Simulation summary

## orthorhombic KSO2Br (space group No. 59), Al_{S} center
the study of a defect in DD-RSH-CAM (with r2SCAN+rVV10's lattice and size correction) results
depth of the defect donor level below the conduction band edge (DD-RSH-CAM functional): 2.39 eV
DD-RSH-CAM acceptor ionisation energy of the defect, measured from the valence band edge: 2.02 eV
deepest defect level from the nearest band edge (DD-RSH-CAM): 2.02 eV